When trigonal ScInIrO6 in P-31c is calculated with r2SCAN, the absolute value of the nuclear quadrupole coupling constant of indium is 11.4 MHz, the highest zero-field quadrupole resonance frequency of the In nuclei is 1.87 MHz, the principal component of the electric field gradient at the oxygen site is 8.61 ×10²¹ V/m², the asymmetry parameter of the electric field gradient at O is 0.30, the absolute value of the nuclear quadrupole coupling constant of oxygen is 5.33 MHz and the highest zero-field quadrupole resonance frequency of the O nuclei is 1.57 MHz.
We ran HSE06+SOC on holes in SiTe2 in P21/c and found that its largest ratio of power factor to scattering time at room temperature with a thermopower of at least 100 μV/K in magnitude is 3.0 ×10¹⁰ W/(m K² s).
When a trigonal Mg2HgF6(10-11) slab in P-31m is calculated with r2SCAN, the surface ionisation energy is 8.52 eV.
We ran HSE06 on the O_{i} defect in glassy Nb28.57O71.43 (arithmetic mean over sites, Fermi level at E_V, with respect to molecular O2) (remark: this method failed its lab check; a learned potential made the glass) and found that its formation energy E^f[X^q] at q = +1 is -0.84 eV, its formation energy E^f[X^q] at q = 0 is 0.87 eV, its formation energy E^f[X^q] at q = -1 is 3.52 eV and its formation energy E^f[X^q] at q = -2 is 4.91 eV.
When tetragonal Hf2TaNi in P4/mmm is calculated with r2SCAN, the 5d-projected local density of states at the Fermi level per eV per hafnium atom is 0.69, the 5d-projected local density of states at the Fermi level per eV per tantalum atom is 0.51 and the 3d-projected local density of states at the Fermi level per eV per nickel atom is 0.31.
When orthorhombic Sc3RuZn2 in Cmmm is calculated with r2SCAN, the optical absorption per unit volume of a small spherical particle in water between 400 and 700 nm is 15 μm²/μm³ and the optical absorption per unit volume of a small spherical particle in water between 700 and 1350 nm is 7.9 μm²/μm³.
When tetragonal CoNi2In3 in P4/mmm is calculated with PET-OMat-S (machine-learned potential), the lowest zone-center optical phonon frequency (negative if imaginary) is 78.56 cm⁻¹.
When tetragonal Na2U2SiO8F2 in I41/amd is calculated with r2SCAN, the average phonon frequency of the Na atoms is 143 cm⁻¹, the average phonon frequency of the U atoms is 153 cm⁻¹, the average phonon frequency of the Si atoms is 590 cm⁻¹, the average phonon frequency of the O atoms is 436 cm⁻¹ and the average phonon frequency of the F atoms is 249 cm⁻¹.
When the ZnSiAs2(101)/Sr2In2O5(100) interface is calculated with r2SCAN+rVV10, the minimum atom–atom distance between film and substrate is 1.60 angstrom.
When tetragonal TiCo2Ga5 in I4/mmm is calculated with r2SCAN, the normalized volume derivative of the magnetic moment, (V/M)(dM/dV) is 5.30 and the modulus of hydrostatic compression is 133 GPa.
When hexagonal Ni2AsTe2 in P63/mmc is calculated with r2SCAN+rVV10, the average net Bader charge per Ni atom is 0.07 e, the average net Bader charge per As atom is -0.10 e and the average net Bader charge per Te atom is -0.02 e.
When tetragonal ScNi2B2C in I4/mmm is calculated with r2SCAN, the average net Bader charge per Sc atom is 1.76 e, the average net Bader charge per Ni atom is -0.13 e, the average net Bader charge per B atom is 0.53 e and the average net Bader charge per C atom is -2.57 e.
When hexagonal ZrZnAl in P-6m2 is calculated with r2SCAN, the absorptive part of the interband relative permittivity at 0.5 eV is 19, the absorptive part of the interband relative permittivity at 0.75 eV is 20, the absorptive part of the interband relative permittivity at 1 eV is 23, the absorptive part of the interband relative permittivity at 1.25 eV is 23, the absorptive part of the interband relative permittivity at 1.5 eV is 20 and the absorptive part of the interband relative permittivity at 2 eV is 18.
When tetragonal Hf4VRu5 in P4/mmm is calculated with r2SCAN, the average QTAIM atomic volume of Hf is 12.6 Å3, the average QTAIM atomic volume of V is 10.4 Å3 and the average QTAIM atomic volume of Ru is 20.2 Å3.
When tetragonal Rb2CdF4 in I4/mmm is calculated with SevenNet-0 (machine-learned potential), the lowest zone-center optical phonon frequency (negative if imaginary) is 47.81 cm⁻¹.
When tetragonal Zr4PdAg in P4/mmm is calculated with r2SCAN, the number of 4d electrons per zirconium atom in filled states is 3.1, the band center ε_4d − E_F of occupied Zr states is -1.60 eV, the number of 4d electrons per palladium atom in filled states is 9.2, the band center ε_4d − E_F of occupied Pd states is -3.80 eV, the number of 4d electrons per silver atom in filled states is 9.7 and the band center ε_4d − E_F of occupied Ag states is -5.37 eV.
When Ti2VW in F-43m is calculated with r2SCAN, the unsigned on-site spin magnetic moment (V, w/ SOC) is 1.13 μ_B, the unsigned on-site spin magnetic moment (W, w/ SOC) is 0.43 μ_B and the total spin moment M_spin with spin–orbit coupling (SOC) is 2.39 μB per formula unit.
We ran r2SCAN on the neutral V_{O} defect in rhombohedral Li6UO6 in R-3m (O-rich regime) and found that its defect formation energy (no ionic relaxation) is 5.85 eV and its change in net magnetisation is 2 μ_B.
We ran r2SCAN+rVV10 on monoclinic C12H10Cl2N4Zn in C2/c and found that its electron density-of-states effective mass is 7.3 mₑ, its conduction-band effective DOS at room temperature is 5e+20 per cm³, its gap to the next-higher conduction band is 0.00 eV, its effective mass of holes is 5.2 mₑ, its m_dh* is 9.2 mₑ and its N_v at room temperature is 7e+20 per cm³.
We ran r2SCAN on monoclinic Ni7Pt3 in C2/m and found that its 3d-projected local density of states at the Fermi level per eV per nickel atom is 1.28 and its 5d-projected local density of states at the Fermi level per eV per platinum atom is 0.48.
We ran r2SCAN on GaTa(PO4)2(SO4) in Cc and found that its powder SHG coefficient is 1.50 pm/V, its largest second-harmonic generation d coefficient for all-parallel polarisations is 2.17 pm/V and its Miller's ratio is 0.222 pm/V.
When Ba3CaRu2O9 in P-3m1 is calculated with r2SCAN (remark: doubtful), the largest local magnetic moment (spin contribution) is 1.677 μ_B.
When cubic Mg3MnSe4 in P-43m is calculated with r2SCAN+rVV10, the cell volume per atom is 25.8 A^3/atom.
When alpha-quartz SiO2 in P3221 is calculated with r2SCAN+D3(BJ)-ATM, the ΔH_f is -3.04 eV/atom. When it is measured, the formation enthalpy is -910.94 kJ/mol, or -3.1471 eV/atom (alpha quartz).
When AuGeSb in C2 is calculated with r2SCAN+rVV10, the number of 5s electrons per antimony atom in filled states is 1.7, the band center ε_5s − E_F of occupied Sb states is -9.66 eV, the number of 5p electrons per antimony atom in filled states is 3.3 and the band center ε_5p − E_F of occupied Sb states is -3.40 eV.
When the (110) surface of orthorhombic CoTe2 in Pnnm is calculated with r2SCAN, the surface formation energy is 0.56 J m-2.
We ran r2SCAN+rVV10 on tetragonal YAsOSe2 in P4/nmm and found that its average QTAIM atomic volume of Y is 13.3 Å3, its average QTAIM atomic volume of As is 18.8 Å3, its average QTAIM atomic volume of O is 12.2 Å3 and its average QTAIM atomic volume of Se is 28.8 Å3.
When C12H11NO7 in P-1 is calculated with r2SCAN+rVV10 shifted to the HSE06 gap, the refractive index at 589 nm for light polarized at 29° to a is 1.56, the n (λ = 589 nm, E at 45° to c) is 1.82 and the n (λ = 589 nm, E at 47° to c) is 1.93.
When ZrNb3 in Fm-3m is calculated with r2SCAN, the ΔH_f is 0.09 eV/atom.
We ran r2SCAN on orthorhombic Zr2Co2Li in Immm (ε_[010] = -1%, uniaxial) (remark: doubtful: the average over energy may be far from the value at the Fermi level itself, and can even change the other way) and found that its near-Fermi-level density of states (DOS, window half-width ≈ 0.2 eV) is 0.778 states/eV per atom.
When K3NaH2O2Cl2 in Pm is calculated with HSE06 (remark: doubtful: it includes the strain energy of another functional's geometry), the mixing energy relative to K2HOCl and Na2HOCl in the P21/m structure is 10.63 meV/atom.
We ran r2SCAN on cubic Ra2MgUO6 in Fm-3m and found that its energy above the hull (EAH) is 0.0 meV/atom, its atomization energy per atom is 5.96 eV/atom, its crystallographic density D_x is 8.75 g/cm3 and its SOC-corrected formation energy is -3.266 eV/atom.